Simulation summary

r2SCAN meta-GGA gives YAg2Au8 [C2/m] an interband ε2 (3 eV) of 8.8 and an interband ε2 (5 eV) of 5.6.

r2SCAN meta-GGA gives tetragonal Co2 Hf1 Ni1 [P4/mmm] an interband ε2 (3 eV) of 21 and an interband ε2 (5 eV) of 8.7.

r2SCAN meta-GGA gives rhombohedral Ag2 B1 P1 Pd6 [R-3] an interband ε2 (0.5 eV) of 52, an interband ε2 (0.75 eV) of 36, an interband ε2 (1 eV) of 27, an interband ε2 (1.25 eV) of 24, an interband ε2 (1.5 eV) of 24 and an interband ε2 (2 eV) of 20.

r2SCAN meta-GGA predicts that Sc2PtSi2 [P4/mbm] has an interband ε2 (3 eV) of 17 and an interband ε2 (5 eV) of 9.2.

r2SCAN meta-GGA predicts that hexagonal Cr3 Si1 Ti2 [P6_3/mmc] has an interband ε2 (0.5 eV) of 80, an interband ε2 (0.75 eV) of 49, an interband ε2 (1 eV) of 43, an interband ε2 (1.25 eV) of 46, an interband ε2 (1.5 eV) of 37 and an interband ε2 (2 eV) of 32.

r²SCAN+rVV10 predicts that orthorhombic Ag1 Ba2 Te1 [Cmcm] has an interband ε2 (3 eV) of 5.9 and an interband ε2 (5 eV) of 4.5.

r2SCAN meta-GGA gives tetragonal Fe1 Ir1 Rh1 V1 [I-4m2] an interband ε2 (0.5 eV) of 48, an interband ε2 (0.75 eV) of 53, an interband ε2 (1 eV) of 48, an interband ε2 (1.25 eV) of 42, an interband ε2 (1.5 eV) of 48 and an interband ε2 (2 eV) of 40.

r2SCAN meta-GGA gives MnAuSb [F-43m] an interband ε2 (0.5 eV) of 9.1, an interband ε2 (0.75 eV) of 25, an interband ε2 (1 eV) of 26, an interband ε2 (1.25 eV) of 22, an interband ε2 (1.5 eV) of 21 and an interband ε2 (2 eV) of 21.